According to MACE-MPA-0 (machine-learned potential), BiLiTeO₆ (Imma, no. 74) has a cell volume (Z = 4) of 578.5 Å³. At the DFT (PBEsol) level, Zn3Cd5Hg2Se2Te8 (Pm) shows a cell volume V (20 atoms) of 617.9 Å³. At the r2SCAN meta-GGA level, the magnesium scandium aluminum oxide MgScAlO₄ (R3m, no. 160) shows a conventional cell volume (hexagonal axes) of 226.6 Å³ and a number of formula units Z of 3. At the r2SCAN0 level, In₄Ba₅Te₄S₇ (Imm2, no. 44) shows a cell volume V of 1282 Å³ and a number of formula units Z of 2. At the rev-vdW-DF2 level, Ge2InSbSe5 (R3m) shows a cell volume (hexagonal axes) of 681.8 Å³ and a number of atoms in the cell of 27. At the r2SCAN meta-GGA level, the dysprosium copper germanide Dy₃Cu₄Ge₄ (Immm, no. 71) shows a volume of the unit cell (22 atoms) of 381.5 Å³ and a volume per atom of 17.34 Å³. According to r2SCAN meta-GGA, KNO₂ (Cm, no. 8) has a volume of the unit cell of 146.6 Å³ and a number of formula units Z of 2. According to TM, PdCdAu₂ intermetallic (F222, no. 22) has a unit-cell volume (16 atoms) of 269.8 Å³ and a volume per atom of 16.86 Å³. According to PET-OMAD-S (machine-learned potential), HfNbMo₂ intermetallic (P4/mmm, no. 123) has a volume of the conventional unit cell (Z = 1) of 68.03 Å³ and a volume per atom of 17.01 Å³. At the r2SCAN+rVV10 level, the strontium aluminum selenide SrAl₂Se₄ (Ama2, no. 40) shows a unit cell volume of 745.1 Å³ and a number of atoms in the cell of 28. According to MACE-MPA-0 (machine-learned potential), Co₂Cu₄AgNi intermetallic (Pmm2, no. 25) has a unit-cell volume of 99.11 Å³, a number of formula units Z of 1 and a volume per atom of 12.39 Å³. According to SCAN, B11 TiAg (P4/nmm) has a volume of the unit cell (Z = 2) of 67.64 Å³. According to DFT (PBE), rutile VO₂ has a unit cell volume of 59.72 Å³, a number of atoms in the cell of 6 and a volume per atom of 9.954 Å³. According to vdW-DF-cx, TiCo (Pm-3m) has a unit cell volume (2 atoms) of 25.38 Å³ and a volume per atom of 12.69 Å³. According to vdW-DF2, CaY₆Li intermetallic (P-6m2, no. 187) has a cell volume V (8 atoms) of 263.3 Å³. At the PBE+D3 level, rock-salt LiCl (Fm-3m) shows a conventional cell volume (8 atoms) of 132.2 Å³ and a volume per atom of 16.52 Å³.